First-principles data

crystal; space group; functional; result
SrRhBi2; P4/nmm; r2SCAN+rVV10; "unit cell volume 221.0 Å³; number of formula units Z 2; volume per atom 27.62 Å³"
Sr2CaTi3O9; P4/mmm; rigid-ion Morse (force field); unit cell volume (Z = 1) 177.7 Å³
Zn2In2O5; R3m; DFT-PBEsol; "cell volume (hexagonal axes) 347.7 Å³; number of atoms in the cell 27"
bcc Mo; -; DFT-PBEsol; "unit-cell volume 30.61 Å³; number of atoms in the cell 2; volume per atom 15.31 Å³"
ordered TiGe0.25Si1.75; C2; PET-OMAD-S (machine-learned potential); volume of the unit cell (24 atoms) 336.0 Å³
Ge3SiO8; P2/m; MACE-MPA-0 (machine-learned potential); "cell volume 111.5 Å³; number of formula units Z 1; volume per atom 9.293 Å³"
Cu; Fm-3m; DFT-HSE06; "volume of the conventional unit cell 47.75 Å³; number of atoms in the cell 4; volume per atom 11.94 Å³"
Sr2ZnO2I2; C2/m; DFT-r2SCAN; unit-cell volume (Z = 2) 351.5 Å³
HfInN2; P4/nmm; PET-MAD-S 1.6 (machine-learned potential); cell volume V (8 atoms) 98.11 Å³
Ca2RhLiN; P4/mmm; DFT-HSE06; unit cell volume (Z = 1) 97.11 Å³
Ac2S2Te; P-3m1; DFT-HSE06; volume of the conventional unit cell (Z = 1) 166.2 Å³
NdHoH2Cl4; P-6m2; r2SCAN+rVV10; "cell volume 161.8 Å³; number of atoms in the cell 8"
Tl2HfBr2I4; C2/m; vdW-DF2; volume of the unit cell (Z = 2) 744.8 Å³
NaPt2Be; P6_3/mmc; r2SCAN+rVV10; "cell volume 123.6 Å³; number of formula units Z 2"
Mn3Fe2IrSi6; C2/m; DFT-r2SCAN; "conventional cell volume 260.1 Å³; number of atoms in the cell 24"
Ta2VSi2C5; P3m1; DFT-r2SCAN; "conventional cell volume 119.7 Å³; number of formula units Z 1"